Simulation summary

## YInGe (Cmcm, #63)
DFT (r2SCAN) results
imaginary part of the interband dielectric function at 0.5 eV: 41
imaginary part of the interband dielectric function at 0.75 eV: 40
imaginary part of the interband dielectric function at 1 eV: 32
imaginary part of the interband dielectric function at 1.25 eV: 30
imaginary part of the interband dielectric function at 1.5 eV: 33
imaginary part of the interband dielectric function at 2 eV: 27

## β-BaZn2As2 (I4/mmm)
DFT (r2SCAN) results
imaginary part of the interband dielectric function at 0.5 eV: 0.19
imaginary part of the interband dielectric function at 0.75 eV: 1.8
imaginary part of the interband dielectric function at 1 eV: 1.7
imaginary part of the interband dielectric function at 1.25 eV: 1.4
imaginary part of the interband dielectric function at 1.5 eV: 1.3
imaginary part of the interband dielectric function at 2 eV: 2.2

## Sc₂CuIn (Fm-3m, #225)
DFT (r2SCAN) results
imaginary part of the interband dielectric function at 0.5 eV: 86
imaginary part of the interband dielectric function at 0.75 eV: 19
imaginary part of the interband dielectric function at 1 eV: 13
imaginary part of the interband dielectric function at 1.25 eV: 18
imaginary part of the interband dielectric function at 1.5 eV: 17
imaginary part of the interband dielectric function at 2 eV: 16

## LiY₃Rh₂ (P-3m1, #164)
DFT (r2SCAN) results
imaginary part of the interband dielectric function at 0.5 eV: 47
imaginary part of the interband dielectric function at 0.75 eV: 46
imaginary part of the interband dielectric function at 1 eV: 33
imaginary part of the interband dielectric function at 1.25 eV: 21
imaginary part of the interband dielectric function at 1.5 eV: 17
imaginary part of the interband dielectric function at 2 eV: 13

## NiPdGa (P4/nmm)
DFT (r2SCAN) results
imaginary part of the interband dielectric function at 3 eV: 12
imaginary part of the interband dielectric function at 5 eV: 8.6

## Ba₄PdZn₃ (Pmm2, #25)
DFT (r2SCAN) results
imaginary part of the interband dielectric function at 3 eV: 7.6
imaginary part of the interband dielectric function at 5 eV: 3.7

## Mg5In2Ga5 (C2/m)
DFT (r2SCAN) results
imaginary part of the interband dielectric function at 0.5 eV: 158
imaginary part of the interband dielectric function at 0.75 eV: 101
imaginary part of the interband dielectric function at 1 eV: 71
imaginary part of the interband dielectric function at 1.25 eV: 48
imaginary part of the interband dielectric function at 1.5 eV: 41
imaginary part of the interband dielectric function at 2 eV: 28

## L12 Pd₃Cu
DFT (r2SCAN) results
imaginary part of the interband dielectric function at 0.5 eV: 72
imaginary part of the interband dielectric function at 0.75 eV: 41
imaginary part of the interband dielectric function at 1 eV: 33
imaginary part of the interband dielectric function at 1.25 eV: 27
imaginary part of the interband dielectric function at 1.5 eV: 24
imaginary part of the interband dielectric function at 2 eV: 18

## TaMo3 (P21/m)
DFT (r2SCAN) results
imaginary part of the interband dielectric function at 3 eV: 23
imaginary part of the interband dielectric function at 5 eV: 21

## Y2Pt3Zn (P63/mmc)
DFT (r2SCAN) results
imaginary part of the interband dielectric function at 3 eV: 13
imaginary part of the interband dielectric function at 5 eV: 7.2

## LaY₂GaC (P4/mmm, #123)
DFT (r2SCAN) results
imaginary part of the interband dielectric function at 0.5 eV: 25
imaginary part of the interband dielectric function at 0.75 eV: 20
imaginary part of the interband dielectric function at 1 eV: 17
imaginary part of the interband dielectric function at 1.25 eV: 19
imaginary part of the interband dielectric function at 1.5 eV: 22
imaginary part of the interband dielectric function at 2 eV: 18

## BaSr₂Ag₆ (P6/mmm, #191)
DFT (r2SCAN) results
imaginary part of the interband dielectric function at 0.5 eV: 39
imaginary part of the interband dielectric function at 0.75 eV: 24
imaginary part of the interband dielectric function at 1 eV: 12
imaginary part of the interband dielectric function at 1.25 eV: 14
imaginary part of the interband dielectric function at 1.5 eV: 21
imaginary part of the interband dielectric function at 2 eV: 12

## HfPt₂Zn₃ (P6/mmm, #191)
DFT (r2SCAN) results
imaginary part of the interband dielectric function at 0.5 eV: 45
imaginary part of the interband dielectric function at 0.75 eV: 17
imaginary part of the interband dielectric function at 1 eV: 21
imaginary part of the interband dielectric function at 1.25 eV: 24
imaginary part of the interband dielectric function at 1.5 eV: 24
imaginary part of the interband dielectric function at 2 eV: 14

## CaIn₆Ga (P4/mmm, #123)
DFT (r2SCAN) results
imaginary part of the interband dielectric function at 3 eV: 6.5
imaginary part of the interband dielectric function at 5 eV: 2.3

## YMg₆Hf (Cmmm, #65)
DFT (r2SCAN) results
imaginary part of the interband dielectric function at 3 eV: 12
imaginary part of the interband dielectric function at 5 eV: 6.3

## BaScAu₂Sb₂ (P-3m1, #164)
r2SCAN+rVV10 results
imaginary part of the interband dielectric function at 3 eV: 10
imaginary part of the interband dielectric function at 5 eV: 7.8

## B2 YbZn (Pm-3m, #221)
DFT (r2SCAN) results
imaginary part of the interband dielectric function at 0.5 eV: 76
imaginary part of the interband dielectric function at 0.75 eV: 74
imaginary part of the interband dielectric function at 1 eV: 31
imaginary part of the interband dielectric function at 1.25 eV: 30
imaginary part of the interband dielectric function at 1.5 eV: 15
imaginary part of the interband dielectric function at 2 eV: 8.5

## GaSnSe₂ (I4/mcm, #140)
r2SCAN+rVV10 results
imaginary part of the interband dielectric function at 3 eV: 8.0
imaginary part of the interband dielectric function at 5 eV: 10

## BaLaPdS₃ (Cmcm, #63)
r2SCAN+rVV10 results
imaginary part of the interband dielectric function at 3 eV: 1.6
imaginary part of the interband dielectric function at 5 eV: 5.0

## HfZrSi (P-62m, #189)
DFT (r2SCAN) results
imaginary part of the interband dielectric function at 3 eV: 9.5
imaginary part of the interband dielectric function at 5 eV: 8.2

## Zr₃Ni₂Si₄ (C2/m, #12)
DFT (r2SCAN) results
imaginary part of the interband dielectric function at 0.5 eV: 61
imaginary part of the interband dielectric function at 0.75 eV: 39
imaginary part of the interband dielectric function at 1 eV: 30
imaginary part of the interband dielectric function at 1.25 eV: 27
imaginary part of the interband dielectric function at 1.5 eV: 26
imaginary part of the interband dielectric function at 2 eV: 21

## Nb2PtS6 (C2/m)
r2SCAN+rVV10 results
imaginary part of the interband dielectric function at 3 eV: 8.1
imaginary part of the interband dielectric function at 5 eV: 12

## Y₂Pd₅Ag (Pbam, #55)
DFT (r2SCAN) results
imaginary part of the interband dielectric function at 0.5 eV: 0.60
imaginary part of the interband dielectric function at 0.75 eV: 0.35
imaginary part of the interband dielectric function at 1 eV: 1.7
imaginary part of the interband dielectric function at 1.25 eV: 7.8
imaginary part of the interband dielectric function at 1.5 eV: 17
imaginary part of the interband dielectric function at 2 eV: 25

## MnPdTe₂ (R3m, #160)
r2SCAN+rVV10 results
imaginary part of the interband dielectric function at 3 eV: 4.2
imaginary part of the interband dielectric function at 5 eV: 7.2